Simulation summary

formula & space group & method & heat capacity at constant volume (50 K) [J/(mol K)] & heat capacity at constant volume (100 K) [J/(mol K)] & heat capacity at constant volume (200 K) [J/(mol K)] & heat capacity at constant volume (298 K) [J/(mol K)] & heat capacity at constant volume (600 K) [J/(mol K)] & heat capacity at constant volume (1000 K) [J/(mol K)] \\
\hline
monoclinic CrNO & No. 12 & r2SCAN & 1.5 & 10.5 & 33.3 & 48.6 & 66.0 & 71.4 \\
rhombohedral C₂CrCsO₆ & No. 148 & r²SCAN+U & 33 & 72 & 123 & 154 & 206 & 230 \\
monoclinic BaP₂Si & No. 15 & r²SCAN+rVV10 & 26.4 & 50.0 & 76.0 & 86.8 & 96.0 & 98.4 \\
monoclinic BiCl₆Lu & No. 5 & r²SCAN+rVV10 & 80.0 & 136.8 & 178.4 & 189.6 & 196.8 & 198.4 \\
rhombohedral AlB₆BiO₁₈Sr₆ & No. 148 & r2SCAN & 102 & 259 & 438 & 541 & 691 & 752 \\
rhombohedral SbScSe₃ & No. 160 & r²SCAN+rVV10 & 47.5 & 89.5 & 113.5 & 119.5 & 123.5 & 124.0 \\
rhombohedral NiO₈Se₂Sr & No. 148 & r²SCAN+U & 48 & 108 & 180 & 221 & 271 & 288 \\
CaFeOSe & Pnma & r2SCAN & 23.6 & 52.8 & 78.0 & 88.0 & 96.4 & 98.4 \\
orthorhombic Cu₃S₂TaTe₂ & No. 35 & r2SCAN & 68.0 & 129.6 & 173.6 & 186.4 & 196.0 & 198.4 \\
monoclinic O₈Sn₃Sr₂ & No. 12 & r2SCAN & 42 & 108 & 204 & 255 & 303 & 316 \\
monoclinic Bi₂Li₈O₁₀Pd & No. 12 & r2SCAN & 48 & 151 & 326 & 412 & 491 & 512 \\
rhombohedral C₂MgO₆V & No. 148 & r²SCAN+U & 11 & 52 & 114 & 149 & 204 & 229 \\